Compound	Space group	Case	Theory	Remark	Result
amorphous Ti56Al30Ge14 oxide	-	-	r2SCAN+rVV10	a learned potential made the glass	density 3.851 g/cm³; Young's modulus 118.042 GPa; mean coordination of the cations 5.140; mean bond length 1.895 Å; formation energy -3.032 eV/atom
Cu4ZrSc3	No. 123	-	r2SCAN	-	volume 17.1 Å³ per atom
YPu4O10	I4/m	-	r2SCAN	-	magnetisation 0.91 T; spin polarisation at Fermi level 100 %
V2GaC	P63/mmc	-	r2SCAN	-	compliances at 0 K (S11 + S12) 3.06 1/TPa; compliances at 0 K (S13) -1.18 1/TPa; compliances at 0 K (S33) 4.01 1/TPa
Ti6Bi7CaO24	No. 1	-	r2SCAN	-	net spin moment (with spin-orbit coupling) 1.00 μB per formula unit
In2Cs3Br9	No. 194	-	r2SCAN+rVV10 shifted to the HSE06 gap	-	refractive index at long wavelengths 1.85; electronic permittivity 3.44; refractive index at 589 nm 1.90; birefringence at long wavelengths 0.003; birefringence at 589 nm 0.005; Abbe number 25
KTe3O6F	R-3	(01-12) surface, ending in Te over O, from the bulk band edges	r2SCAN	-	surface electron affinity 3.01 eV
Ni3B(011)/Y2MoO6(010)	-	-	r2SCAN+rVV10	-	shortest distance across 1.81 Å; interface dipole -0.04 eV
epsilon-MoO3	-	point defect Cl_O, crystallographic site 2e, x/a = 0.23, y/b = 0.25, z/c = 0.45	HSE06	further charges may be stable	emission width at 300 K (hole capture at charge 0) 0.59 eV
Ga8ZnAg6	No. 148	-	r2SCAN	-	unscreened plasma energy of free electrons 4.85 eV; least unscreened plasma energy over polarisations 4.74 eV; lowest plasmon 12.84 eV; plasmonic quality −ε1/ε2 at 633 nm 0.64; sunlight absorbed by an opaque piece 24 %; daylight through a 10 nm film 14 %
Sc8CTe4S3	No. 166	-	r2SCAN	-	nearest neighbours (Sc–C) 2.35 Å; nearest neighbours (Sc–S) 2.57 Å; nearest neighbours (Sc–Te) 2.92 Å
Ba3SiAs4	No. 62	-	r2SCAN+rVV10 shifted to the HSE06 gap	-	refractive index at 589 nm (along a) 4.81; refractive index at 589 nm (along b) 3.95; refractive index at 589 nm (along c) 3.91
W2SeS3	No. 187	-	r2SCAN+rVV10 and r2SCAN	signs depend on the cell's orientation	piezoelectric stress coefficient (e22) 0.00 C/m²
LaAu2InAl	P4/nmm	-	r2SCAN	-	permittivity at 633 nm (ε1) -5.3; permittivity at 633 nm (ε2) 15
InZn2Sc3	No. 123	-	r2SCAN	-	shear modulus 46.8 GPa; Young's modulus 117 GPa; Poisson ratio 0.25; density 5.34 g/cm³; hydrostatic bulk modulus 79.2 GPa; universal anisotropy index 1.3
Ba3Si2P4	No. 15	-	HSE06 + spin-orbit coupling	-	undoped Seebeck coefficient (600 K) -586 μV/K; undoped Seebeck coefficient (900 K) -459 μV/K
NaZr2(PO4)3	R-3c	-	r2SCAN+rVV10	-	elongation of the equilibrium shape 1; flatness of the equilibrium shape 1.07; share of the equilibrium shape on its main form of face 75 %; mean surface energy of the equilibrium shape 1.00 J/m²; formation energy of a 5 nm particle -2.849 eV per atom; sphericity of the equilibrium shape 0.868
Heusler AlMnNi2	-	-	PBEsol	-	volume 11.7 Å³ per atom
MgB2O4 (110) surface	No. 82	-	r2SCAN	-	surface energy 0.99 J/m²
Ru5FeZr6	No. 71	-	r2SCAN	-	field gradient Vzz (Fe) -0.22 ×10²¹ V/m²; field gradient's asymmetry (Fe) 0.54
Pt2Si	No. 139	-	rev-vdW-DF2	-	lowest optical phonon at the zone centre (negative if imaginary) 134.3 cm⁻¹
AuCuS4	No. 13	temp. 300 K	r2SCAN	-	frequency below which heat is carried in 100 nm grains (50%) 52 cm-1; frequency below which heat is carried in 100 nm grains (90%) 89 cm-1
PtHfMg2	No. 216	-	r2SCAN	-	gap slope with pressure 18.8 meV/GPa; calculated gap slope with log volume -2.17 eV; calculated least direct gap slope with log volume -1.42 eV; hydrostatic bulk modulus 115 GPa
alpha-GaGeTe	-	temp. 300 K	r2SCAN+rVV10	-	median free path (heat carriers) 110 nm; median speed (heat carriers) 1.9 km/s; median lifetime (heat carriers) 55 ps